Calculated properties

Q: What does r²SCAN + spin-orbit coupling give for C5H13N3O4S in P-1?
A: The valence-band spin splitting Δ_v is 0.00 meV, the spin-splitting coefficient α_VB is 0.00 eV Å, the spin-splitting energy ΔE (CB) is 0.00 meV and the spin-splitting parameter α of the conduction band is 0.00 eV Å.

Task: estimate the r²SCAN result for the (001) Bi3CuZr2 surface in P-4m2 (slab: large).
Answer: E_ad of H using r²SCAN -0.46 eV, E_ad of Cl using r²SCAN -0.94 eV and E_ads(H) − E_ads(Cl) (r2SCAN) 0.48 eV

Task: estimate the r²SCAN result for AuNb4C2Se in P-6m2.
Answer: interband ε_2 at 0.5 eV 47, interband ε_2 at 0.75 eV 70, interband ε_2 at 1 eV 60, interband ε_2 at 1.25 eV 43, interband ε_2 at 1.5 eV 31 and interband ε_2 at 2 eV 19

Q: What does r²SCAN+D3(BJ) give for NbPt2Se6 in C2/m?
A: The ρ is 7.781 g/cm3, the mean NN distance is 2.523 Å, the a-axis lattice constant is 12.13 Å, the lattice constant b is 3.655 Å, the lattice parameter c is 10.27 Å and the angle β between the conventional lattice vectors a and c is 116.3 °.

Task: estimate the r²SCAN result for AgTaO3 in P4/mbm (remark: has imaginary modes).
Answer: minimum phonon frequency (negative if imaginary) -69 1/cm and upper limit of the phonon spectrum 936 1/cm

Q: What does r²SCAN give for Y2CO in R-3m?
A: The bulk modulus is 138 GPa.

Q: What does HSE06 give for SnP2 in Cmmm?
A: The calculated bandgap is 0.0 eV.

Q: What does PBEsol+U give for In2VO5 in Pna21?
A: The maximum thickness-shear electromechanical coupling coefficient k² is 0.2 %, the max. e31,f (clamped film) is 0.27 C m⁻² and the maximum energy harvesting figure of merit is 0.4 GPa.